First-principles data

| formula | space group | method | remark | Epl of the lowest plasmon mode (best-conducting or average polarization) [eV] |
|---|---|---|---|---|
| Ti2VMo2 intermetallic | R-3m | r2SCAN+rVV10, for the best-conducting or the mean polarisation | above a zero of ε1 at 3.19 eV that is too damped to count | 10.66 |
| La2In3Sn3 | Pmmm | r2SCAN, for the best-conducting or the mean polarisation | - | 12.67 |
| La4Zn2O | Fd-3m | r2SCAN, for the best-conducting or the mean polarisation | - | 11.77 |